First-principles data

Crystal & Space group & Functional & Result \\
\hline
tetragonal HfNbIr$_{6}$ & P4/mmm, No. 123 & r2SCAN & average Bader charge of Hf 1.90 e; average Bader charge of Nb 1.68 e; average Bader charge of Ir -0.60 e \\
Sc3Ru2Zn & P4/mmm & r2SCAN & average Bader charge of Sc 1.48 e; average Bader charge of Ru -1.69 e; average Bader charge of Zn -1.07 e \\